DFT-r2SCAN run on AlGa2Au4Ba in R-3m finished: average net Bader charge per Ba atom = 1.31 e, average net Bader charge per Au atom = -1.04 e, average net Bader charge per Ga atom = 0.44 e, average net Bader charge per Al atom = 1.97 e
DFT-r2SCAN run on Sn2NiBaGe in I4mm finished: bandwidth of hyperbolic dispersion = 0.00 eV, average imaginary part of the interband relative permittivity (800–2500 nm) = 32
DFT-r2SCAN run on GeSi6C7 in R3m, on the lattice of SnSi6C7 finished: average nearest-neighbor distance = 1.925 Å, mean distance between the germanium site and the 4 closest atoms = 1.973 Å
r2SCAN with spin–orbit coupling run on anti-Ruddlesden-Popper Ba4Sb2O in I4/mmm, electrons (remark: The undoped crystal's own electrons and holes change the coefficient by 10 μV/K or more up to 10¹⁸ per cm³ at 900 K, and the second set's often at heavier doping and lower temperature too. Those values hang on the gap, and on giving electrons and holes the same relaxation time. r2SCAN usually makes a gap too narrow. HSE06 gives these bands a gap of 0.95 eV) finished: maximum S²σ/τ at 300 K = 2.7 ×10¹⁰ W/(m K² s)
r2SCAN+rVV10 run on C8H18N3OP in P-1 finished: ΔE(VB1–VB2) = 0.00 eV
DFT-r2SCAN run on FeCo2Ni3Pt3 in C2 finished: highest magnetic moment on any atom = 3.24 μ_B, saturation magnetic polarisation Js = 1.06 T, abs(P(EF)) = 59 %, magnetic energy difference ΔE = E_other − EFM (lowest-energy other order) = 58.9 meV per magnetic atom
r2SCAN with spin–orbit coupling run on CdHgTeS in R3m (remark: The undoped crystal's own electrons and holes change the coefficient by 10 μV/K or more up to 10¹⁹ per cm³ at 300 K, up to 10¹⁹ at 600 K and up to 10²⁰ at 900 K, and the second set's often at heavier doping and lower temperature too. Those values, of which some even have their sign reversed, hang on the gap, and on giving electrons and holes the same relaxation time. r2SCAN can close a real gap. HSE06 gives these bands a gap of 0.04 eV) finished: intrinsic carrier concentration ni at T = 300 K = 2.6e+18 cm⁻³, intrinsic carrier concentration ni at T = 600 K = 9.7e+18 cm⁻³, intrinsic carrier concentration ni at T = 900 K = 2e+19 cm⁻³
r2SCAN+U run on MoLiO2 in R-3m finished: spacing between the uppermost valence band and the next one of like spin = 0.10 eV
DFT-r2SCAN run on Cd2K2O3 in P21/c finished: ΔHf = -1.29 eV atom⁻¹
DFT-r2SCAN run on Pd4Au4Zn in I4/mmm finished: Pd 4d partial density of states at the Fermi level per eV per Pd atom = 0.36, Au 5d partial density of states at the Fermi level per eV per Au atom = 0.11, Zn 3d partial density of states at the Fermi level per eV per Zn atom = 0.005
vdW-DF3-opt2 run on ZrMoSi in Fmmm finished: volume per atom = 16.3 Å3/atom
r2SCAN+U+rVV10 run on CdMnGeO4 in Pnma finished: noncollinear stabilization energy relative to the most stable collinear configuration = 0.0 meV per magnetic atom, frozen-geometry noncollinear (NCL) energy gain = 0.0 meV per magnetic atom, energy gain of noncoplanar order over the lowest coplanar or collinear state = 0.0 meV per magnetic atom, energy gain of the lowest magnetic state found (collinear or noncollinear) over the trial's own order = 0.0 meV per magnetic atom, net magnetisation per magnetic atom with non-collinear spins allowed = 0.00 μ_B, magnetization allowing for noncollinear spins = 0.00 T